PtRu₂Sc₄Sn (R-3m) | r2SCAN | plasma frequency: 3.55 eV | rms Fermi velocity: 4.75 ×10⁵ m/s | resistivity times mean free path: 19.6 ×10⁻¹⁶ Ω m² | lowest plasma frequency: 3.51 eV | highest plasma frequency: 3.57 eV | resistivity times mean free path along best axis: 19.6 ×10⁻¹⁶ Ω m²
Bi₂GeTe₄ (R-3m), -2.4% uniaxial deformation along [11-20] | LDA | hole mass (harmonic mean over directions): 0.055 m_e | energy relative to the unstrained cell: 3.699 meV/atom | uniaxial stress, positive in tension: -1.593 GPa
Hf5MoRu4 (P4/mmm) | r2SCAN | states at the Fermi level per eV per atom of its element (Hf 5d): 0.25 | states at the Fermi level per eV per atom of its element (Mo 4d): 1.40 | states at the Fermi level per eV per atom of its element (Ru 4d): 0.20
AuCd-type NbPt, +0.8% uniaxial deformation along [001] | SevenNet-0 (machine-learned potential) | lowest optical phonon at the zone centre (negative if imaginary): 61.90 cm⁻¹
AsGa, N–N complex (NAs–NAs) | r2SCAN | lowest energy found relative to the nearest pair (charge 0, 5.67 Å apart): -0.22 eV
Pd₃Ru₃V₂ (Pmmm) | r2SCAN | states at the Fermi level: 0.68 per eV per atom
NSi₆V₁₀ (P-31m) | r2SCAN | bulk modulus: 214 GPa
As₂Cu₃K₃ (R-3m), temperature: 300 K | r2SCAN | lattice thermal conductivity: 0.66 W/(m K) | isotopically pure lattice thermal conductivity: 0.66 W/(m K) | lattice thermal conductivity in 100 nm grains: 0.58 W/(m K) | lattice thermal diffusivity: 0.40 mm²/s | isochoric heat capacity: 1.63 MJ/(m³ K) | heat capacity weighted anharmonic linewidth percent of frequency: 7.8
CoCu₆GeS₈ (F-43m) | r2SCAN | mean Bader charge (Cu): 0.62 e | mean Bader charge (Co): 0.87 e | mean Bader charge (Ge): 1.37 e | mean Bader charge (S): -0.74 e
Al₂Cu₂S₃Te (C2) | r2SCAN | gap slope with pressure: 20.0 meV/GPa | computed gap slope with log volume: -1.53 eV | computed least direct gap slope with log volume: -1.53 eV | hydrostatic bulk modulus: 76.8 GPa
NbC(100)/Sc₃InN(100) | r²SCAN+rVV10 | work of separation: 3.77 J/m² | shortest distance across: 2.24 Å | contact potential: 0.259 eV
TiAgAl2 (P4/mmm) | r2SCAN (remark: metallic, and in good metals electrons carry most of the heat) | bulk over shear modulus: 1.81 | longitudinal sound speed: 6.15 km/s | transverse sound speed: 3.47 km/s | mean sound speed: 3.86 km/s | Debye temperature: 456 K | minimum lattice thermal conductivity: 1.1 W/(m K)
AlH₆Na₃ (P2₁/c), electron transport | HSE06+SOC | Seebeck coefficient at 300 K (doping 1e+18 per cm³): -383 μV/K | Seebeck coefficient at 300 K (doping 1e+19 per cm³): -195 μV/K | Seebeck coefficient at 300 K (doping 1e+20 per cm³): -60 μV/K
Ca2NiN2 (C2/m), +1% uniaxial strain along [010] | HISS (remark: doubtful) | computed smallest direct gap: 0.895 eV
Ir₃Pt (R-3m), 193Ir Mössbauer spectroscopy | r2SCAN | mean isomer shift against Ir metal: -0.07 mm/s
AlCo₄La (Cmmm) | r2SCAN | states at the Fermi level: 0.53 per eV per atom
TaBS (R-3m) | r²SCAN+rVV10 | reflectance (450 nm): 40 % | reflectance (550 nm): 41 % | reflectance (633 nm): 41 % | reflectance (650 nm): 41 %
BaGeN₂ (Pbca), Ga-on-Ge substitution (GaGe) | the study of a defect (r²SCAN, along one configuration coordinate) | defect's Huang-Rhys factor: 8.5 | room-temperature width of the acceptor's emission band: 0.423 eV
Ga₃GeIr₂Sc₂ (Cm) | r2SCAN | interband ε2 (3 eV): 14 | interband ε2 (5 eV): 9.8
CaGeF (R-3m) | r2SCAN | field gradient Vzz (Ca): -0.22 ×10²¹ V/m² | field gradient's asymmetry (Ca): 0.00 | quadrupole coupling size (Ca): 0.215 MHz | highest NQR line (Ca): 0.046 MHz | field gradient Vzz (Ge): -6.22 ×10²¹ V/m² | field gradient's asymmetry (Ge): 0.00
LiAl(SO₃)₂·10H₂O (P1) | HSE06 | computed band gap: 6.61 eV
Pd2CrO6 (P-1), at 600 K | r²SCAN+rVV10 | frequency below which heat is carried (50%): 97 cm-1 | frequency below which heat is carried (90%): 226 cm-1
AmO₉Ta₃ (P2₁/m) | r2SCAN | computed band gap: 0.82 eV
AgIrAsO6 (P-31c) | r2SCAN | bulk over shear modulus: 2.91 | longitudinal sound speed: 4.41 km/s | transverse sound speed: 2.14 km/s | mean sound speed: 2.40 km/s | Debye temperature: 315 K | minimum lattice thermal conductivity: 0.93 W/(m K)
bixbyite O₃Y₂, Hf–vacancy complex (HfY–VO) | HSE06 | binding energy (positive if they attract) (Hf_Y(+1) + v_O(+2) → Hf_Y–v_O(+3)): -0.45 eV | binding energy (positive if they attract) (Hf_Y(+1) + v_O(+1) → Hf_Y–v_O(+2)): -0.29 eV | binding energy (positive if they attract) (Hf_Y(+1) + v_O(0) → Hf_Y–v_O(+1)): 0.11 eV | binding energy (positive if they attract) (Hf_Y(0) + v_O(0) → Hf_Y–v_O(0)): 0.24 eV | binding energy (positive if they attract) (Hf_Y(0) + v_O(-1) → Hf_Y–v_O(-1)): 0.29 eV | binding energy (positive if they attract) (Hf_Y(-1) + v_O(-1) → Hf_Y–v_O(-2)): 0.19 eV
ZnGaAlSe4 (I-4) | r2SCAN | elastic constant (C16): 0.9 GPa
Ca₂NbO₆Sc (P2₁/c) | r2SCAN | nearest neighbours (Nb–O): 1.99 Å | nearest neighbours (Sc–O): 2.10 Å | nearest neighbours (Ca–O): 2.33 Å
a-Al-N (50 at.% N, balance Al), Li at an interstitial site (Liᵢ), site-averaged, E_F at the VBM, referenced to bcc Li | r2SCAN (remark: the same calculation in HSE06 failed its lab check in oxides; a learned potential made the glass) | formation energy (charge +1): -1.52 eV | formation energy (charge 0): 0.82 eV
BeCu2GeS4 (I-4), -1.5% biaxial strain in the (001) plane | MGGAC | computed smallest direct gap: 2.044 eV
Cl₁₅FePa₆ (I4/mmm) | r²SCAN+U+rVV10 | formation energy: -1.78 eV per atom
O₅Te₂ (P2₁), H at an interstitial site (Hᵢ), chemical potentials set by the host's decomposition products | r²SCAN with HSE06 band edges | formation energy with Fermi level at valence band top (charge +1): -1.27 eV | formation energy with Fermi level at valence band top (charge 0): 1.39 eV | formation energy with Fermi level at valence band top (charge -1): 3.21 eV
AlCo₇ (Fm-3m), +1.5% uniaxial deformation along [001] | r2SCAN | lowest optical phonon at the zone centre (negative if imaginary): 129.8 cm⁻¹